Calculated properties

PBEsol gives Si2C5 (Pna21) a rigidity modulus of 12 GPa and an E-modulus of 29 GPa.
r2SCAN+U gives Ag2MnHCl6 (Pnnm) a Vzz(Ag) of 0.99 ×10²¹ V/m², a silver electric field gradient (EFG) asymmetry parameter of 0.09, a Vzz(Mn) of 7.02 ×10²¹ V/m², a manganese electric field gradient (EFG) asymmetry parameter of 0.06, a magnitude of the Mn quadrupole coupling constant of 56.0 MHz and a Mn NQR frequency ν_NQR (highest line) of 16.8 MHz.
r2SCAN predicts that sodalite-type C4A3 has a thermal expansion contribution to the band gap temperature coefficient at 300 K of -0.02 meV/K, a lattice expansion contribution to the zero-point renormalization of the band gap of -41 meV and a ΔEg(300 K) from thermal expansion (incl. zero-point) of -38 meV.
r2SCAN predicts that the (110) surface of HfTa5Mo4 (P4/mmm) (6.8 Å thick layer) has an average DOS within approximately ±0.2 eV of the Fermi level of 0.977 states/eV per atom.